compound; symmetry; case; theory; formation energy [eV per atom]
Zr3NiRhPdAl3; P-6, no. 174; -; DFT (r2SCAN); -0.81
AgCrOF4; P4/n, no. 85; -; DFT (r2SCAN); -2.09
C14H18Cl2N2O2; P-1, no. 2; -; r2SCAN+rVV10; -0.26
CsKRbAu3As2; R3m, no. 160; (1,1) superlattice; DFT (r2SCAN); -0.61
WCuSi; P4/nmm, no. 129; -; DFT (r2SCAN); -0.10
K3AgO2; Ibam, no. 72; -; r2SCAN+D3(BJ); -1.09
Hf2PtZn; Amm2; -; DFT (r2SCAN); -0.68
Tl2Ca2O5; Cmc21, no. 36; -; DFT (r2SCAN); -1.89